DFT results

cubic TiZn₂ [No. 227] was studied in DFT (r2SCAN), where its energy above hull equals 0.0 meV/atom, its cohesive energy equals 2.83 eV/atom, its states at Fermi level equals 0.41 per eV per atom, its unenhanced Sommerfeld coefficient equals 2.91 mJ/(mol K²) and its density equals 6.69 g/cm³.
Within DFT (r2SCAN), La2Ag3Zn4Al [P-4m2] is found to have an energy above hull of 61 meV/atom, a cohesive energy of 2.89 eV/atom, a states at Fermi level of 0.67 per eV per atom, an unenhanced Sommerfeld coefficient of 15.9 mJ/(mol K²) and a density of 7.11 g/cm³.
orthorhombic Pd₅Pt₂Cu [No. 71] was studied in DFT (r2SCAN), where its energy above hull equals 0.0 meV/atom, its cohesive energy equals 4.54 eV/atom, its states at Fermi level equals 1.54 per eV per atom, its unenhanced Sommerfeld coefficient equals 29.12 mJ/(mol K²), its density equals 14 g/cm³ and its formation energy with spin-orbit coupling equals -0.072 eV/atom.
monoclinic BiMnSe₃ [No. 11] was studied in r2SCAN+rVV10, where its energy above hull equals 62 meV/atom, its cohesive energy equals 3.37 eV/atom, its states at Fermi level equals 0.34 per eV per atom, its unenhanced Sommerfeld coefficient equals 3.95 mJ/(mol K²), its density equals 6.58 g/cm³ and its formation energy with spin-orbit coupling equals -0.501 eV/atom.
Y3Rh4Ge4 [Immm] was studied in DFT (r2SCAN), where its energy above hull equals 27 meV/atom, its cohesive energy equals 5.49 eV/atom, its states at Fermi level equals 0.45 per eV per atom, its unenhanced Sommerfeld coefficient equals 11.6 mJ/(mol K²) and its density equals 7.77 g/cm³.
Within r2SCAN+rVV10, trigonal AlSnS₂ [No. 156] is found to have an energy above hull of 79 meV/atom, a cohesive energy of 4.18 eV/atom, a states at Fermi level of 0.13 per eV per atom, an unenhanced Sommerfeld coefficient of 1.24 mJ/(mol K²), a density of 4.21 g/cm³ and a formation energy with spin-orbit coupling of -0.839 eV/atom.
monoclinic Ta₄Nb₂In₃C₃ [No. 15] was studied in DFT (r2SCAN), where its energy above hull equals 35 meV/atom, its cohesive energy equals 6.72 eV/atom, its states at Fermi level equals 0.41 per eV per atom, its unenhanced Sommerfeld coefficient equals 11.5 mJ/(mol K²), its density equals 11.43 g/cm³ and its formation energy with spin-orbit coupling equals -0.492 eV/atom.
Within DFT (r2SCAN), Sr3Ni4Sn4 [Immm] is found to have an energy above hull of 92 meV/atom, a cohesive energy of 3.76 eV/atom, a states at Fermi level of 0.66 per eV per atom, an unenhanced Sommerfeld coefficient of 17.2 mJ/(mol K²), a density of 6.21 g/cm³ and a formation energy with spin-orbit coupling of -0.392 eV/atom.